Task: estimate the DFT (PBEsol) result for tetragonal Al<sub>2</sub>LuLaO<sub>6</sub> (P4/mmm, No. 123).
Answer: unit cell volume 102.5 Å³ and number of atoms in the cell 10

Q: What does hybrid DFT (HSE06) give for NbAl2 (P6422)?
A: The unit-cell volume is 151.2 Å³ and the number of atoms in the cell is 9.

Task: estimate the vdW-DF3-opt2 result for 3R-NbSe2 (R3m).
Answer: volume of the unit cell (hexagonal axes, Z = 3) 195.7 Å³ and volume per atom 21.75 Å³

Q: What does r2SCANh give for SrAg7FeV7F48 (C2/m)?
A: The cell volume is 1709 Å³ and the number of formula units Z is 2.

Q: What does PW91 give for rhombohedral AlBAs<sub>2</sub> (R3m, No. 160)?
A: The cell volume V (hexagonal axes) is 224.1 Å³ and the number of atoms in the cell is 12.

Q: What does DFT (r2SCAN) give for LiBeZrAu (F-43m)?
A: The unit cell volume (16 atoms) is 244.4 Å³.

Task: estimate the DFT (PBE) result for monoclinic ordered Cs<sub>0.5</sub>K<sub>0.5</sub>I<sub>0.5</sub>Br<sub>0.5</sub> (C2/m, No. 12).
Answer: unit cell volume (16 atoms) 944.2 Å³

Q: What does OFR2 give for cubic GaCe (Pm-3m, No. 221)?
A: The unit-cell volume is 47.69 Å³ and the number of atoms in the cell is 2.

Task: estimate the DFT (r2SCAN) result for V2Ni9Al (P4/mmm).
Answer: cell volume (12 atoms) 130.8 Å³

Task: estimate the DFT (PBEsol) result for tetragonal AlMgSi (P4/nmm, No. 129).
Answer: unit cell volume 107.0 Å³ and number of formula units Z 2

Task: estimate the DFT (r2SCAN) result for orthorhombic Ti<sub>4</sub>CN<sub>3</sub> (Cmmm, No. 65).
Answer: unit cell volume 154.1 Å³ and number of atoms in the cell 16

Q: What does DFT (r2SCAN) give for BaPd7ClF15 (R3)?
A: The volume of the conventional unit cell (hexagonal axes, 72 atoms) is 1005 Å³.